Computed values

DFT (r2SCAN) predicts that Ta2MoN (P4/nmm) has a formation energy of -0.7 eV/atom.
SG4 gives rhombohedral Au6Rb2SiGe (R3m, #160) a formation energy of -0.1 eV/atom.
DFT (r2SCAN) predicts that Ba2AuGe3 (Fmmm) has a formation energy of -0.7 eV/atom.
r2SCAN+rVV10 gives hexagonal GaS (gallium monosulfide) (P-6m2, #187) a formation energy of -0.8 eV/atom. As measured, GaS (P63/mmc) has a formation enthalpy of -209.2 kJ/mol (298 K).
r2SCAN+rVV10 predicts that tetragonal WTiLa2S6 (P4/mcc, #124) has a formation energy of -1.6 eV/atom.
DFT (r2SCAN) gives tetragonal Zn5Sc3 (I4/mmm, #139) a formation energy of -0.4 eV/atom.
DFT (r2SCAN) predicts that TaNi5 (F-43m) has a formation energy of -0.2 eV/atom.
DFT (r2SCAN) gives tetragonal TiW3Ta2C6 (P4mm, #99) a formation energy of -0.3 eV/atom.
r2SCAN+rVV10 predicts that monoclinic Ni3Fe3Sb4 (C2/m, #12) has a formation energy of -0.2 eV/atom.
DFT (r2SCAN) gives Ba2CuInS4 (P21/m) a formation energy of -1.5 eV/atom.
DFT (r2SCAN) predicts that orthorhombic Y2LaS3 (Immm, #71) has a formation energy of -2.3 eV/atom.
DFT (r2SCAN) gives tetragonal In3ZrSc12 (P4/mmm, #123) a formation energy of -0.3 eV/atom.
r2SCAN+rVV10 gives orthorhombic GaCu2CoSb2 (I212121, #24) a formation energy of 0.0 eV/atom.
r2SCAN+rVV10 gives La2SbTe (P4/mmm) a formation energy of -1.7 eV/atom.
revPBE gives klockmannite CuSe (P63/mmc) a formation energy of -0.1 eV/atom. Experiment gives CuSe (P63/mmc) a formation enthalpy of -39.5 kJ/mol (298 K).
DFT (r2SCAN) predicts that cubic Ga7Rh3 (Im-3m, #229) has a formation energy of -0.4 eV/atom.
DFT (r2SCAN) predicts that CrMn2Pt (P4/mmm) has a formation energy of -0.5 eV/atom.
PBEsol+SOC gives GaHI (Immm) (remark: doubtful: it includes the strain energy of another functional's geometry) a formation energy of -0.3 eV/atom.
DFT (r2SCAN) gives orthorhombic ZnCu3Ba4 (Pmm2, #25) a formation energy of 0.0 eV/atom.
HSE06+D3(BJ) predicts that monoclinic Ag2CS3 (P21/m, #11) has a formation energy of 0.1 eV/atom.
DFT (r2SCAN) gives tetragonal MnRh2Sb (I4/mmm, #139) a formation energy of -0.5 eV/atom.
DFT (LDA) predicts that hexagonal GaSc3N4 (P-6m2, #187) has a formation energy of -1.8 eV/atom.
PET-OMat-S (machine-learned potential) predicts that FeCo2Rh (Pnma) has a formation energy of 0.0 eV/atom.
DFT (r2SCAN) gives orthorhombic AlCo3Nb2 (Cmmm, #65) a formation energy of -0.1 eV/atom.
DFT (r2SCAN) predicts that orthorhombic MoCa2BaN4 (Pmn21, #31) has a formation energy of -1.1 eV/atom.
r2SCAN+rVV10 gives monoclinic C8H20ClLiO8 (C2/c, #15) a formation energy of -0.4 eV/atom.
DFT (LDA) gives Ga2TeS (P-3m1) (P-3m1 order with 17% unlike pairs) a formation energy of -0.4 eV/atom.
PET-MAD (a learned potential that was trained on r2SCAN), at its own relaxed structure and not DFT's gives rutile-type magnesium dihydride a formation energy of -0.3 eV/atom. When it is measured, the formation enthalpy is -74 kJ/mol (from hydrogen-saturated metal and H2 gas, van't Hoff plot).
DFT (r2SCAN) predicts that Fe9P (P63/mmc) has a formation energy of -0.1 eV/atom.
r2SCAN+rVV10 gives rhombohedral AuCoSe2 (R-3m, #166) a formation energy of -0.2 eV/atom.
r2SCAN+rVV10 gives triclinic C12H9Br2IN2Zn (P-1, #2) a formation energy of -0.1 eV/atom.
PET-OMat-S (machine-learned potential) predicts that trigonal Zn5Cd3S8 (P3m1, #156) has a formation energy of -0.7 eV/atom.